DFT results

Task: estimate the DFT-PBEsol result for NbLaSrBaO6 (Cm).
Answer: formation energy per atom -3.13 eV/atom

Task: estimate the DFT (r2SCAN) result for Mn4Zr2P3 (P-62m).
Answer: formation energy per atom -0.91 eV/atom

Q: What does DFT (r2SCAN) give for YF3 (P-3c1)?
A: The formation energy per atom is -4.46 eV/atom.
Experiment gives YF3 (Pnma) a formation enthalpy of -1718.8 kJ/mol (298 K).

Task: estimate the r2SCAN+rVV10 result for C7H15BrN2O (P2_1).
Answer: formation energy per atom -0.22 eV/atom